* Zr2PtIn8 in P4/mmm: r2SCAN meta-GGA unit cell volume (Z = 1) 244.9 Å³
* MgPtAu2O4 in P2/m: r2SCAN meta-GGA cell volume 102.9 Å³, number of atoms in the cell 8
* Zr3GeO8 in C2/m: rigid-ion Morse (force field) unit cell volume (24 atoms) 285.7 Å³
* Rb2TlPb3F9 in P3c1: r2SCAN meta-GGA volume of the conventional unit cell 605.4 Å³, number of formula units Z 2
* CdMgZn4Se6 in P3m1: SevenNet-0 (machine-learned potential) unit cell volume 302.5 Å³, number of atoms in the cell 12
* KAlTe2 in I4/mcm: HSE06 hybrid DFT volume of the conventional unit cell 525.7 Å³, number of atoms in the cell 16
* CdPb4S2Se3 in Imm2: PET-MAD-S 1.6 (machine-learned potential) volume of the unit cell 713.8 Å³, number of atoms in the cell 20
* tantalum disilicide in Fddd: DFT-LDA unit cell volume (24 atoms) 341.4 Å³
* Na3Br3(ClO2)2 in C2/m: r2SCAN meta-GGA unit cell volume 502.6 Å³, number of formula units Z 2, volume per atom 20.94 Å³
* NiAl4 in R-3m: SevenNet-0 (machine-learned potential) volume of the conventional unit cell (hexagonal axes, 15 atoms) 224.0 Å³, volume per atom 14.93 Å³
* CePd2Al7In in Cm: PET-OMat-S (machine-learned potential) volume of the conventional unit cell (Z = 2) 408.9 Å³, volume per atom 18.59 Å³
* calcium disulfide in C2/c: DFT (PBEsol) volume of the unit cell 256.4 Å³, number of formula units Z 4
* Pt5ZnAs in P4/mmm: r2SCAN meta-GGA cell volume V 109.7 Å³, number of atoms in the cell 7
* SrSn5Te6 in C2/m: PET-OMat-S (machine-learned potential) cell volume 817.1 Å³, number of formula units Z 2, volume per atom 34.04 Å³
* AgZnGaSe3 in I-42d: HSE06 hybrid DFT cell volume V 1172 Å³, number of atoms in the cell 48
* Li2CdSnS3Se in Cm: mBEEF volume of the conventional unit cell 377.2 Å³, number of atoms in the cell 16
* YRh2Ge in P6_3/mmc: r2SCAN meta-GGA unit cell volume (Z = 6) 411.4 Å³, volume per atom 17.14 Å³
* La2CoPdC in P4/mmm: HSE06 hybrid DFT unit cell volume (5 atoms) 101.2 Å³
* Zn3CdTe4 in P-43m: r2SCAN meta-GGA cell volume 241.3 Å³, number of formula units Z 1
* KLiMnCl6 in P312: PET-OMat-S (machine-learned potential) conventional cell volume (Z = 1) 245.2 Å³
* Ac2Co17 in R-3m: DFT (PBE) unit cell volume (hexagonal axes, 57 atoms) 775.2 Å³
* Sr3CaSb2 in Ibam: r²SCAN+rVV10 conventional cell volume 846.5 Å³, number of atoms in the cell 24
* As in Pm-3m: optB88-vdW unit cell volume (1 atom) 21.38 Å³
* Y2ScRh3Ni3In3 in Imm2: SevenNet-l3i5 (machine-learned potential) unit cell volume 420.9 Å³, number of atoms in the cell 24